SrBi₂PtO₆ (R3, no. 146) by r2SCAN shifted to the HSE06 gap → calculated onset above band gap 0.07 eV, onset of direct absorption at 10 per μm 3.20 eV, direct absorption at 589 nm 0.00 per μm, efficiency of an ideal solar cell 0.5 μm thick by direct absorption 8.9 %
CuV₂Se₄ (Pm, no. 6) by r²SCAN → states at the Fermi level 0.45 per eV per atom
ordered Hf₀.₅Ti₀.₅GeC₂ (P3m1, no. 156) by PET-MAD-S 1.6+D3(BJ) (machine-learned potential) → lowest optical phonon at the zone centre (negative if imaginary) 55.41 cm⁻¹
SrZnB₂O₅ (C2, no. 5) by r²SCAN → field gradient Vzz (Sr) 5.04 ×10²¹ V/m², field gradient's asymmetry (Sr) 0.73, quadrupole coupling size (Sr) 37.2 MHz, highest NQR line (Sr) 5.92 MHz, field gradient Vzz (Zn) 10.7 ×10²¹ V/m², field gradient's asymmetry (Zn) 0.16
ScMgCu4 (F-43m), (100) surface by r²SCAN → surface energy 1.62 J/m²
yttrium oxide (C2/m, no. 12), constrained to the Nd₂O₃ lattice by GGA-PBEsol → mean distance to the nearest neighbour 2.333 Å, mean distance from the Y site to its 7 nearest neighbours 2.430 Å
MgPd₆Pt₂ (P4₂/mnm, no. 136) by r²SCAN → plasma frequency 4.48 eV, rms Fermi velocity 3.18 ×10⁵ m/s, resistivity times mean free path 9.55 ×10⁻¹⁶ Ω m², lowest plasma frequency 4.34 eV, highest plasma frequency 4.55 eV, resistivity times mean free path along best axis 9.09 ×10⁻¹⁶ Ω m²
CaLaAgFeO6 (P1) by r2SCAN+U → Neel temperature 41 K, mean field temperature 80 K, Curie Weiss temperature -111 K
ScMo₃ (Immm, no. 71) by r²SCAN → bulk modulus 184 GPa
hexagonal lithium phosphide (P6₃/mmc, no. 194), interstitial P by HSE (remark: further charges may be stable) → transition level above valence band (+3/+1) 0.39 eV, transition level below conduction band (+3/+1) 0.91 eV, transition level above valence band (+1/-1) 0.63 eV, transition level below conduction band (+1/-1) 0.68 eV
Y₂NiTiO₆ (P2₁/c, no. 14), temp. 300 K by r2SCAN+U → lattice thermal conductivity 5.3 W/(m K), isotopically pure lattice thermal conductivity 5.3 W/(m K), lattice thermal conductivity in 100 nm grains 3.6 W/(m K), lattice thermal diffusivity 1.8 mm²/s, isochoric heat capacity 2.88 MJ/(m³ K), heat capacity weighted anharmonic linewidth percent of frequency 2.3
Fe₆Pd₁₂Au (R3̄, no. 148), 57Fe Mössbauer parameters by r²SCAN → isomer shift against α-iron (Fe) 0.20 mm/s, quadrupole splitting (Fe) -0.28 mm/s, field gradient Vzz (Fe) -1.60 ×10²¹ V/m², field gradient's asymmetry (Fe) 0.65, spin moment in atomic sphere (Fe) 3.39 μB